AgCrTeO6 (Cc)
functional: r²SCAN
rms displacement at 298 K (Te, a): 0.064 Å
rms displacement at 298 K (Te, b): 0.061 Å
rms displacement at 298 K (Te, c): 0.076 Å
rms displacement at 298 K (O, a): 0.085 Å
rms displacement at 298 K (O, b): 0.084 Å
rms displacement at 298 K (O, c): 0.090 Å

Zr5Ni4Al (P4/m, no. 83)
functional: r²SCAN
rms displacement at 298 K (Zr, c): 0.074 Å
rms displacement at 298 K (Zr, perpendicular to c): 0.086 Å
rms displacement at 298 K (Ni, c): 0.116 Å
rms displacement at 298 K (Ni, perpendicular to c): 0.084 Å
rms displacement at 298 K (Al, c): 0.096 Å
rms displacement at 298 K (Al, perpendicular to c): 0.083 Å

Ir2O2F3 (C2/c)
functional: r²SCAN
rms displacement at 298 K (Ir, a): 0.055 Å
rms displacement at 298 K (Ir, b): 0.056 Å
rms displacement at 298 K (Ir, c): 0.056 Å
rms displacement at 298 K (O, a): 0.077 Å
rms displacement at 298 K (O, b): 0.083 Å
rms displacement at 298 K (O, c): 0.076 Å

Cs2ZnBr4 (Pnma, no. 62)
functional: r²SCAN+rVV10
rms displacement at 298 K (Br, a): 0.185 Å
rms displacement at 298 K (Br, b): 0.208 Å
rms displacement at 298 K (Br, c): 0.218 Å

Na3BiO4 (P2/c)
functional: r²SCAN
rms displacement at 298 K (Na, a): 0.112 Å
rms displacement at 298 K (Na, b): 0.113 Å
rms displacement at 298 K (Na, c): 0.114 Å
rms displacement at 298 K (Bi, a): 0.073 Å
rms displacement at 298 K (Bi, b): 0.066 Å
rms displacement at 298 K (Bi, c): 0.062 Å

SrPd2P2 (I4/mmm)
functional: r²SCAN
rms displacement at 298 K (Sr, c): 0.080 Å
rms displacement at 298 K (Sr, perpendicular to c): 0.083 Å
rms displacement at 298 K (Pd, c): 0.095 Å
rms displacement at 298 K (Pd, perpendicular to c): 0.115 Å
rms displacement at 298 K (P, c): 0.079 Å
rms displacement at 298 K (P, perpendicular to c): 0.083 Å

LiBaB3S6 (Cc)
functional: r²SCAN
rms displacement at 298 K (Li, a): 0.151 Å
rms displacement at 298 K (Li, b): 0.156 Å
rms displacement at 298 K (Li, c): 0.196 Å
rms displacement at 298 K (Ba, a): 0.138 Å
rms displacement at 298 K (Ba, b): 0.134 Å
rms displacement at 298 K (Ba, c): 0.146 Å

wurtzite-derived Zn3MoN4
functional: r²SCAN
rms displacement at 298 K (N, a): 0.074 Å
rms displacement at 298 K (N, b): 0.074 Å
rms displacement at 298 K (N, c): 0.075 Å

CsGdCdSe3 (Cmcm, no. 63)
functional: r²SCAN+rVV10
rms displacement at 298 K (Cs, a): 0.143 Å
rms displacement at 298 K (Cs, b): 0.132 Å
rms displacement at 298 K (Cs, c): 0.189 Å
rms displacement at 298 K (Gd, a): 0.091 Å
rms displacement at 298 K (Gd, b): 0.126 Å
rms displacement at 298 K (Gd, c): 0.093 Å

CuAsO4 (C2/m, no. 12)
functional: r²SCAN+rVV10
rms displacement at 298 K (O, a): 0.093 Å
rms displacement at 298 K (O, b): 0.066 Å
rms displacement at 298 K (O, c): 0.076 Å

Sr2YFeO5 (Cmc21)
functional: r²SCAN+U
rms displacement at 298 K (Sr, a): 0.075 Å
rms displacement at 298 K (Sr, b): 0.080 Å
rms displacement at 298 K (Sr, c): 0.095 Å
rms displacement at 298 K (Y, a): 0.061 Å
rms displacement at 298 K (Y, b): 0.072 Å
rms displacement at 298 K (Y, c): 0.076 Å

Sr8Fe2Ru2O13 (C2/m, no. 12)
functional: r²SCAN+U
rms displacement at 298 K (Ru, a): 0.073 Å
rms displacement at 298 K (Ru, b): 0.062 Å
rms displacement at 298 K (Ru, c): 0.066 Å
rms displacement at 298 K (O, a): 0.099 Å
rms displacement at 298 K (O, b): 0.080 Å
rms displacement at 298 K (O, c): 0.094 Å

BaFe2Se3 (Pmc21, no. 26)
functional: r²SCAN+rVV10
rms displacement at 298 K (Ba, a): 0.117 Å
rms displacement at 298 K (Ba, b): 0.151 Å
rms displacement at 298 K (Ba, c): 0.162 Å
rms displacement at 298 K (Fe, a): 0.093 Å
rms displacement at 298 K (Fe, b): 0.105 Å
rms displacement at 298 K (Fe, c): 0.112 Å

BiTeSe (C2/m, no. 12)
functional: r²SCAN+rVV10
rms displacement at 298 K (Bi, a): 0.140 Å
rms displacement at 298 K (Bi, b): 0.140 Å
rms displacement at 298 K (Bi, c): 0.144 Å
rms displacement at 298 K (Te, a): 0.134 Å
rms displacement at 298 K (Te, b): 0.125 Å
rms displacement at 298 K (Te, c): 0.128 Å

SrN2 (I4/mmm)
functional: r²SCAN
rms displacement at 298 K (Sr, c): 0.084 Å
rms displacement at 298 K (Sr, perpendicular to c): 0.091 Å
rms displacement at 298 K (N, c): 0.090 Å
rms displacement at 298 K (N, perpendicular to c): 0.106 Å

Mg2SnSiAs4 (I-4, no. 82)
functional: r²SCAN+rVV10
rms displacement at 298 K (As, c): 0.104 Å
rms displacement at 298 K (As, perpendicular to c): 0.099 Å

ZnPdF6 (R-3, no. 148)
functional: r²SCAN
rms displacement at 298 K (Zn, c): 0.086 Å
rms displacement at 298 K (Zn, perpendicular to c): 0.091 Å
rms displacement at 298 K (Pd, c): 0.073 Å
rms displacement at 298 K (Pd, perpendicular to c): 0.078 Å
rms displacement at 298 K (F, c): 0.113 Å
rms displacement at 298 K (F, perpendicular to c): 0.108 Å

β-CaSiO3 (P-1, no. 2)
functional: r²SCAN
rms displacement at 298 K (Ca, a): 0.081 Å
rms displacement at 298 K (Ca, b): 0.077 Å
rms displacement at 298 K (Ca, c): 0.082 Å
rms displacement at 298 K (Si, a): 0.070 Å
rms displacement at 298 K (Si, b): 0.065 Å
rms displacement at 298 K (Si, c): 0.069 Å

ZnAl2SiO6 (C2/c)
functional: r²SCAN
rms displacement at 298 K (Zn, a): 0.072 Å
rms displacement at 298 K (Zn, b): 0.117 Å
rms displacement at 298 K (Zn, c): 0.097 Å
rms displacement at 298 K (Al, a): 0.069 Å
rms displacement at 298 K (Al, b): 0.083 Å
rms displacement at 298 K (Al, c): 0.076 Å

ZnIrTaO6 (P42nm)
functional: r²SCAN
rms displacement at 298 K (O, c): 0.070 Å
rms displacement at 298 K (O, perpendicular to c): 0.078 Å

Gd6IrO12 (R-3)
functional: r²SCAN
rms displacement at 298 K (Gd, c): 0.066 Å
rms displacement at 298 K (Gd, perpendicular to c): 0.068 Å
rms displacement at 298 K (Ir, c): 0.054 Å
rms displacement at 298 K (Ir, perpendicular to c): 0.055 Å
rms displacement at 298 K (O, c): 0.079 Å
rms displacement at 298 K (O, perpendicular to c): 0.081 Å

ThHTeI (R3m, no. 160)
functional: r²SCAN+rVV10
rms displacement at 298 K (Th, c): 0.109 Å
rms displacement at 298 K (Th, perpendicular to c): 0.077 Å
rms displacement at 298 K (H, c): 0.179 Å
rms displacement at 298 K (H, perpendicular to c): 0.147 Å
rms displacement at 298 K (Te, c): 0.102 Å
rms displacement at 298 K (Te, perpendicular to c): 0.100 Å

SrCaZnSbAs (Cmc21, no. 36)
functional: r²SCAN+rVV10
rms displacement at 298 K (As, a): 0.083 Å
rms displacement at 298 K (As, b): 0.093 Å
rms displacement at 298 K (As, c): 0.087 Å

Ca3AlN3 (Cmce)
functional: r²SCAN
rms displacement at 298 K (Ca, a): 0.092 Å
rms displacement at 298 K (Ca, b): 0.089 Å
rms displacement at 298 K (Ca, c): 0.082 Å
rms displacement at 298 K (Al, a): 0.070 Å
rms displacement at 298 K (Al, b): 0.072 Å
rms displacement at 298 K (Al, c): 0.073 Å

La6MgGe2S14 (P3, no. 143)
functional: r²SCAN
rms displacement at 298 K (S, c): 0.094 Å
rms displacement at 298 K (S, perpendicular to c): 0.094 Å

Sr3CaIr2O9 (P21/c, no. 14)
functional: r²SCAN
rms displacement at 298 K (Sr, a): 0.090 Å
rms displacement at 298 K (Sr, b): 0.092 Å
rms displacement at 298 K (Sr, c): 0.088 Å
rms displacement at 298 K (Ca, a): 0.067 Å
rms displacement at 298 K (Ca, b): 0.069 Å
rms displacement at 298 K (Ca, c): 0.068 Å

Ni2V2O7 (P21/c, no. 14)
functional: r²SCAN+U
rms displacement at 298 K (Ni, a): 0.071 Å
rms displacement at 298 K (Ni, b): 0.070 Å
rms displacement at 298 K (Ni, c): 0.069 Å
rms displacement at 298 K (V, a): 0.066 Å
rms displacement at 298 K (V, b): 0.062 Å
rms displacement at 298 K (V, c): 0.067 Å

PbB4O7 (Pmn21, no. 31)
functional: r²SCAN
rms displacement at 298 K (O, a): 0.062 Å
rms displacement at 298 K (O, b): 0.065 Å
rms displacement at 298 K (O, c): 0.063 Å

Cs3PO4 (Pnma, no. 62)
functional: r²SCAN
rms displacement at 298 K (Cs, a): 0.141 Å
rms displacement at 298 K (Cs, b): 0.148 Å
rms displacement at 298 K (Cs, c): 0.149 Å
rms displacement at 298 K (P, a): 0.109 Å
rms displacement at 298 K (P, b): 0.110 Å
rms displacement at 298 K (P, c): 0.113 Å

K2Pd3S4 (Fddd, no. 70)
functional: r²SCAN
rms displacement at 298 K (K, a): 0.210 Å
rms displacement at 298 K (K, b): 0.208 Å
rms displacement at 298 K (K, c): 0.167 Å
rms displacement at 298 K (Pd, a): 0.122 Å
rms displacement at 298 K (Pd, b): 0.131 Å
rms displacement at 298 K (Pd, c): 0.141 Å

YAg2InO4 (P-3m1, no. 164)
functional: r²SCAN
rms displacement at 298 K (Ag, c): 0.077 Å
rms displacement at 298 K (Ag, perpendicular to c): 0.150 Å
rms displacement at 298 K (Y, c): 0.120 Å
rms displacement at 298 K (Y, perpendicular to c): 0.066 Å
rms displacement at 298 K (In, c): 0.087 Å
rms displacement at 298 K (In, perpendicular to c): 0.073 Å

KLiBeF4 (P63, no. 173)
functional: r²SCAN
rms displacement at 298 K (F, c): 0.193 Å
rms displacement at 298 K (F, perpendicular to c): 0.169 Å